DFT results

Crystal  Symmetry  System  Functional  Remark  Result  measured
2H-MnBaO$_{3}$  P6$_{3}$/mmc  -  r²SCAN  -  D$_{calc}$ 5.88 g cm⁻³; signed distance to the hull of all other phases (positive above) -29 meV atom⁻¹; cohesive energy 5.38 eV atom⁻¹  MnBaO3 (β, hexagonal, P63/mmc): density 6.11 g/cm³ (X-ray density)
Rh$_{3}$CaSi$_{2}$  Imma  -  r²SCAN  -  DOS at the Fermi level 0.34 per eV per atom  -
CdIn5O8  F-43m  -  GGA-PBEsol  -  square-wire resistivity ρ (w = 8 nm, T = 300 K) 71.1 micro-ohm cm  -
Cu$_{2}$AuLa  Amm2  -  GGA-PBEsol  -  density of electronic states g(E) within roughly 0.2 eV on either side of the Fermi level 0.490 states/eV per atom  -
ZnSb$_{2}$O$_{6}$  P4$_{2}$/mnm  -  r²SCAN  -  enthalpy of formation -1.6 eV atom⁻¹  -
Al$_{2}$Hg$_{2}$FeMn$_{3}$  Fmmm  -  HSE06  -  magnetization M 1.8 Bohr magnetons per atom  -
CaCuScTe3  P21/m  -  r2SCAN + spin-orbit coupling  The undoped crystal's own electrons and holes change the coefficient by 10 μV/K or more up to 10¹⁹ per cm³ at 600 K and up to 10²⁰ at 900 K, and the second set's often at heavier doping and lower temperature too. Those values, of which some even have their sign reversed, hang on the gap, and on giving electrons and holes the same relaxation time. r2SCAN usually makes a gap too narrow. HSE06 gives these bands a gap of 0.70 eV  thermopower S (undoped, best-conducting direction, 300 K) 85 μV K⁻¹; thermopower S (undoped, best-conducting direction, 600 K) 39 μV K⁻¹; thermopower S (undoped, best-conducting direction, 900 K) 18 μV K⁻¹; intrinsic thermopower along the second most conductive direction at 300 K -246 μV K⁻¹; intrinsic thermopower along the second most conductive direction at 600 K -179 μV K⁻¹; intrinsic thermopower along the second most conductive direction at 900 K -148 μV K⁻¹  -
TiZr$_{2}$HfS$_{8}$  -  2D sheet  r2SCAN+D3(BJ)  -  electron affinity χ 5.6 eV  -